DFT results

tetragonal VCu₂Se₄ [P4̄2m] by r²SCAN+rVV10 → permittivity at 633 nm (ε1) 9.9, permittivity at 633 nm (ε2) 7.2